r2SCAN run on TlAgCd₂F₈ (space group Pmmm, orthorhombic) finished: shortest Tl–F distance = 2.21 Å, shortest Cd–F distance = 2.25 Å, shortest Ag–F distance = 2.43 Å